Simulation summary

crystal, space group, functional, result
OsBr6F2, #14, r²SCAN+rVV10, Os 5d orbital occupancy per atom 5.9; occupied Os 5d band centre relative to the VBM -3.27 eV; Br 4p orbital occupancy per atom 5.0; occupied Br 4p band centre relative to the VBM -2.65 eV; F 2p orbital occupancy per atom 5.5; occupied F 2p band centre relative to the VBM -4.64 eV
CsTlIBr, #160, r²SCAN+rVV10, Cs 5p orbital occupancy per atom 6.0; occupied Cs 5p band centre relative to the VBM -7.46 eV; Tl 6s orbital occupancy per atom 2.0; occupied Tl 6s band centre relative to the VBM -3.51 eV; Tl 6p orbital occupancy per atom 0.9; I 5p orbital occupancy per atom 5.5
C15H9F5N2O3, P-1, r²SCAN+rVV10, N 2p orbital occupancy per atom 2.7; occupied N 2p band centre relative to the VBM -6.23 eV; F 2p orbital occupancy per atom 5.2; occupied F 2p band centre relative to the VBM -6.11 eV
Na5GeP3, P21/c, r2SCAN, Ge 4s orbital occupancy per atom 1.3; occupied Ge 4s band centre relative to the VBM -9.20 eV; Ge 4p orbital occupancy per atom 2.5; P 3p orbital occupancy per atom 4.4; occupied P 3p band centre relative to the VBM -1.46 eV